* hexagonal ZnHf4N3 (space group P63/mmc): r²SCAN energy above hull 62 meV/atom, cohesive energy 6.63 eV/atom, states at Fermi level 0.32 per eV per atom, unenhanced Sommerfeld coefficient 6.08 mJ/(mol K²), density 12.61 g/cm³, formation energy with spin-orbit coupling -1.462 eV/atom